Calculated properties

According to r2SCAN+U, O9 Sr3 Ti1 V2 (C2) has a V rms displacement from equilibrium along a, ⟨u_a²⟩^(1/2), at 298 K of 0.058 Å, an rms vibrational amplitude of V in the b direction at 298 K of 0.057 Å, an rms vibrational amplitude of vanadium in the c direction at 298 K of 0.057 Å, an O rms displacement from equilibrium along a, ⟨u_a²⟩^(1/2), at 298 K of 0.085 Å, an rms vibrational amplitude of O in the b direction at 298 K of 0.087 Å and an rms vibrational amplitude of oxygen in the c direction at 298 K of 0.085 Å. At the r2SCAN+U level, SrCaCrF7 (Pnma) shows a Sr rms displacement from equilibrium along a, ⟨u_a²⟩^(1/2), at 298 K of 0.114 Å, an rms vibrational amplitude of Sr in the b direction at 298 K of 0.085 Å, an rms vibrational amplitude of strontium in the c direction at 298 K of 0.091 Å, a Ca rms displacement from equilibrium along a, ⟨u_a²⟩^(1/2), at 298 K of 0.094 Å, an rms vibrational amplitude of Ca in the b direction at 298 K of 0.094 Å and an rms vibrational amplitude of calcium in the c direction at 298 K of 0.083 Å. At the r²SCAN level, K1 Na1 Nb1 O5 Pr1 (P4/nmm) shows an rms vibrational amplitude of potassium in the c direction at 298 K of 0.214 Å, a 298 K rms displacement ⟨u_⊥c²⟩^(1/2) of potassium atoms of 0.131 Å, an rms vibrational amplitude of sodium in the c direction at 298 K of 0.093 Å, a 298 K rms displacement ⟨u_⊥c²⟩^(1/2) of sodium atoms of 0.096 Å, an rms vibrational amplitude of praseodymium in the c direction at 298 K of 0.084 Å and a 298 K rms displacement ⟨u_⊥c²⟩^(1/2) of praseodymium atoms of 0.069 Å. At the r2SCAN+rVV10 level, Ba1 Br2 H6 N2 (R-3m) shows an rms vibrational amplitude of bromine in the c direction at 298 K of 0.153 Å and a 298 K rms displacement ⟨u_⊥c²⟩^(1/2) of bromine atoms of 0.130 Å. According to r²SCAN, La2 S6 Sc1 Y1 (P2_1/c) has a Sc rms displacement from equilibrium along a, ⟨u_a²⟩^(1/2), at 298 K of 0.093 Å, an rms vibrational amplitude of Sc in the b direction at 298 K of 0.086 Å, an rms vibrational amplitude of scandium in the c direction at 298 K of 0.087 Å, a S rms displacement from equilibrium along a, ⟨u_a²⟩^(1/2), at 298 K of 0.105 Å, an rms vibrational amplitude of S in the b direction at 298 K of 0.096 Å and an rms vibrational amplitude of sulfur in the c direction at 298 K of 0.107 Å. According to r2SCAN+U+rVV10, Cl3 I1 N1 V1 (P-1) has an I rms displacement from equilibrium along a, ⟨u_a²⟩^(1/2), at 298 K of 0.173 Å, an rms vibrational amplitude of I in the b direction at 298 K of 0.129 Å, an rms vibrational amplitude of iodine in the c direction at 298 K of 0.154 Å, a Cl rms displacement from equilibrium along a, ⟨u_a²⟩^(1/2), at 298 K of 0.145 Å, an rms vibrational amplitude of Cl in the b direction at 298 K of 0.147 Å and an rms vibrational amplitude of chlorine in the c direction at 298 K of 0.159 Å. At the r²SCAN level, Al4 Bi2 O9 (Pbam) shows an O rms displacement from equilibrium along a, ⟨u_a²⟩^(1/2), at 298 K of 0.078 Å, an rms vibrational amplitude of O in the b direction at 298 K of 0.075 Å and an rms vibrational amplitude of oxygen in the c direction at 298 K of 0.080 Å. According to r2SCAN+rVV10, 2H-WS2 (P63/mmc) has an rms vibrational amplitude of tungsten in the c direction at 298 K of 0.074 Å, a 298 K rms displacement ⟨u_⊥c²⟩^(1/2) of tungsten atoms of 0.054 Å, an rms vibrational amplitude of sulfur in the c direction at 298 K of 0.078 Å and a 298 K rms displacement ⟨u_⊥c²⟩^(1/2) of sulfur atoms of 0.068 Å. According to r2SCAN+U, Bi2 Fe1 O6 Sn1 (P2_1/c) has a Sn rms displacement from equilibrium along a, ⟨u_a²⟩^(1/2), at 298 K of 0.065 Å, an rms vibrational amplitude of Sn in the b direction at 298 K of 0.065 Å, an rms vibrational amplitude of tin in the c direction at 298 K of 0.063 Å, an O rms displacement from equilibrium along a, ⟨u_a²⟩^(1/2), at 298 K of 0.090 Å, an rms vibrational amplitude of O in the b direction at 298 K of 0.094 Å and an rms vibrational amplitude of oxygen in the c direction at 298 K of 0.094 Å. At the r²SCAN level, Au2 In3 Pd1 Sc3 (P-62m) shows an rms vibrational amplitude of scandium in the c direction at 298 K of 0.082 Å, a 298 K rms displacement ⟨u_⊥c²⟩^(1/2) of scandium atoms of 0.096 Å, an rms vibrational amplitude of palladium in the c direction at 298 K of 0.098 Å, a 298 K rms displacement ⟨u_⊥c²⟩^(1/2) of palladium atoms of 0.089 Å, an rms vibrational amplitude of gold in the c direction at 298 K of 0.126 Å and a 298 K rms displacement ⟨u_⊥c²⟩^(1/2) of gold atoms of 0.078 Å. According to r²SCAN, alpha-CuInSe2 has an rms vibrational amplitude of copper in the c direction at 298 K of 0.133 Å, a 298 K rms displacement ⟨u_⊥c²⟩^(1/2) of copper atoms of 0.139 Å, an rms vibrational amplitude of indium in the c direction at 298 K of 0.110 Å, a 298 K rms displacement ⟨u_⊥c²⟩^(1/2) of indium atoms of 0.111 Å, an rms vibrational amplitude of selenium in the c direction at 298 K of 0.106 Å and a 298 K rms displacement ⟨u_⊥c²⟩^(1/2) of selenium atoms of 0.105 Å. At the r2SCAN+rVV10 level, Cd1 Hg1 Te2 (P3m1) shows an rms vibrational amplitude of mercury in the c direction at 298 K of 0.204 Å, a 298 K rms displacement ⟨u_⊥c²⟩^(1/2) of mercury atoms of 0.203 Å, an rms vibrational amplitude of cadmium in the c direction at 298 K of 0.165 Å, a 298 K rms displacement ⟨u_⊥c²⟩^(1/2) of cadmium atoms of 0.164 Å, an rms vibrational amplitude of tellurium in the c direction at 298 K of 0.146 Å and a 298 K rms displacement ⟨u_⊥c²⟩^(1/2) of tellurium atoms of 0.146 Å.